Simulation summary

* Ba4Sr4PbFe4Hf2O16Br6 (Pmna): HSE06 (remark: or more, without spin-orbit coupling) hole mass in HSE06, in the heaviest direction 50 mₑ